Compound & Symmetry & Method & Remark & Seebeck coefficient α at 300 K without doping [μV K⁻¹] & Seebeck coefficient α at 600 K without doping [μV K⁻¹] & Seebeck coefficient α at 900 K without doping [μV K⁻¹] \\
\hline
AuAsO3 & C2/m & r2SCAN with spin–orbit coupling & The undoped crystal's own electrons and holes change the coefficient by 10 μV/K or more up to 10²⁰ per cm³ at 300 K, up to 10²⁰ at 600 K and up to 10²¹ at 900 K, and the second set's often at heavier doping and lower temperature too. Those values, of which some even have their sign reversed, hang on the overlap, and on giving electrons and holes the same relaxation time. r2SCAN can close a real gap. HSE06 gives these bands a gap of 0.30 eV & -1 & -10 & -21 \\